| formula | space group | method | ΔH$_f$ [eV per atom] | expt. |
|---|---|---|---|---|
| S$_3$Sn$_2$ | R$\bar{3}$m | SCAN+rVV10 | -0.4 | S3Sn2 (Pnma): formation enthalpy = -63 kcal/mol, or -0.546 eV/atom (298 K) |
| Ge$_2$YZn$_2$ | P$\bar{3}$m1 | r2SCAN | -0.4 | - |
| Ca2OsIO6 | C2/m | r2SCAN | -1.9 | - |
| Cs$_3$O$_7$U$_2$ | Cmcm | r2SCAN+U | -2.9 | - |